Computed values

Within r²SCAN, Ag4TeO5 [I4/m, No. 87] is found to have a computed E_g^dir of 0.28 eV and a computed E_g (with SOC) of 0.11 eV. P3121 GeO2(10-11) on P3121 GaPO4(10-12) was studied in r2SCAN+rVV10, where its d_min (film–substrate) equals 1.77 Å and its interfacial dipole equals -1.56 eV.